| crystal | symmetry | system | method | remark | result |
|---|---|---|---|---|---|
| LaRhO3 | Pnma | Zr on La's site | DD-RSH-CAM | further charges may be stable | charge-state transition level (+/0) referenced to the VBM 2.28 eV; charge-state transition level (+/0) under the CBM 0.32 eV |
| Cl8 O3 P2 Sn1 | P-1 | (001) slab, terminated by half a layer of Cl, with half a layer of Cl and P beneath | r²SCAN+rVV10 | - | outward relaxation of surface Cl atoms relative to the slab center 0.03 angstrom |